Formula & Symmetry & Method & Result \\
\hline
ZnAlZr & I4mm & r2SCAN+SOC & cell volume V 104.2 Å³; number of formula units Z 2 \\
AlVIr$_{2}$ & P4/mmm & r²SCAN & volume of the unit cell (4 atoms) 54.48 Å³; volume per atom 13.62 Å³ \\
VTe4 & P4/mcc & PET-MAD-S 1.6 (machine-learned potential) & cell volume V 291.1 Å³; number of atoms in the cell 10; volume per atom 29.11 Å³ \\
VNICl$_{3}$ & P$\bar{1}$ & rVV10 & unit cell volume (12 atoms) 309.9 Å³ \\
Pt$_{3}$Nb$_{5}$ & P$\bar{4}$m2 & r²SCAN & unit cell volume 134.8 Å³; number of formula units Z 1; volume per atom 16.85 Å³ \\
GeSe2 & C2/c & CHGNet 0.3.0+D3(BJ) (machine-learned potential) & unit cell volume 1239 Å³; number of formula units Z 16 \\
NaGaSi & P63/mmc & GGA-PBEsol & cell volume V (6 atoms) 133.7 Å³ \\
NbSe$_{2}$Cl$_{2}$ & C2/m & r2SCAN+D3(BJ) & unit cell volume (Z = 4) 467.1 Å³ \\
Fe$_{2}$WTi$_{3}$ & P4/mmm & GGA-PBEsol & unit-cell volume 80.88 Å³; number of formula units Z 1 \\
AlGaN$_{2}$ & R$\bar{3}$m & GGA-PBEsol & unit cell volume (hexagonal axes) 106.2 Å³; number of formula units Z 3 \\
FePt & P4/mmm & GGA-PBEsol & unit cell volume 79.16 Å³; number of atoms in the cell 6; volume per atom 13.19 Å³ \\
MoSeTe & P$\bar{6}$m2 & rev-vdW-DF2 & cell volume V (Z = 2) 136.8 Å³; volume per atom 22.80 Å³ \\